- Fe₃GaSn₂ [P6/mmm, no. 191]: r2SCAN (remark: not an altermagnet) spin polarisation of the current along its most favourable direction 0.00 %, max. AM spin splitting 0.00 eV, average AM spin splitting 0.000 eV
- Tb3Fe2Si3 [Cmcm]: r2SCAN spin polarisation of the current along its most favourable direction 0.00 %, max. AM spin splitting 0.00 eV, average AM spin splitting 0.000 eV, energy by which the lowest altermagnetic ordering is favored over its best non-AM competitor -60.1 meV per magnetic atom